DFT results

| formula | symmetry | case | functional | remark | result | measured |
|---|---|---|---|---|---|---|
| Ca2Zn2As3 | C2/m | - | r²SCAN+SOC | The undoped crystal's own electrons and holes change the coefficient by 10 μV/K or more up to 10¹⁸ per cm³ at 600 K and up to 10¹⁹ at 900 K, and the second set's often at heavier doping and lower temperature too. Those values hang on the gap, and on giving electrons and holes the same relaxation time. r2SCAN usually makes a gap too narrow. HSE06 gives these bands a gap of 0.80 eV | Seebeck coeff. (intrinsic, 3rd most conductive direction, 300 K) -384 μV/K; Seebeck coeff. (intrinsic, 3rd most conductive direction, 600 K) -182 μV/K; Seebeck coeff. (intrinsic, 3rd most conductive direction, 900 K) -94 μV/K | - |
| ordered Sn0.3Ge0.6Si0.1 | Cm | tin-site lead (site 1 of 3), substitution level 1/9 | LDA | doubtful: it includes the strain energy of another functional's geometry | energy of substitution 0.46 eV | - |
| IrNiBaAs2 | F222 | - | SOGGA | - | electronic density of states near the Fermi level (within about 0.4 eV) 0.758 states/eV per atom | - |
| CuNiSr | P-3m1 | - | r²SCAN+rVV10 | - | E_form 0.13 eV atom⁻¹ | - |
| RuFeTiGe | F-43m | T = 600 K | r2SCAN | - | median mean free path (MFP) of heat-conducting phonons 16 nm; median group velocity of heat-carrying phonons 3.1 km s⁻¹; median relaxation time of heat-carrying phonons 5.4 ps | - |
| Sr2La3In2TaO12 | P21/c | (114) surface | r2SCAN | - | surface formation energy 1.05 J m-2 | - |
| FeNa2O3 | C2/m | - | r²SCAN+U | - | volume per atom 10.8 Å³/atom | - |
| B1 lead(II) selenide | - | -3.6% [111] uniaxial strain, lateral dimensions fixed | HSE06 | - | theoretical energy gap 0.39 eV | unstrained PbSe (rocksalt, Fm-3m): band gap 0.26 eV (direct) |
| Fe7Ta4Ge6 | Im-3m | - | r2SCAN | - | magnetic moment at the Ge site 0.00 Bohr magnetons | - |
| Al3Zr12Hf | P4/mmm | - | r2SCAN | - | volume per atom 21.6 Å³/atom | - |
| IrMg2Ca6 | Fm-3m | - | r2SCAN | - | orbital-resolved DOS at EF for Ca 3d (eV⁻¹ per Ca atom) 0.46; orbital-resolved DOS at EF for Ir 5d (eV⁻¹ per Ir atom) 0.14 | - |
| La6Ge2VS14 | P3 | - | r²SCAN shifted to the HSE06 gap | - | zero-frequency electronic refractive index 2.47; electronic contribution to the dielectric constant 6.11; RI at 589 nm 2.62; birefringence Δn at long wavelengths 0.025; Δn at 589 nm 0.034; optical absorption edge at 1 μm⁻¹ (direct transitions only) 2.43 eV | - |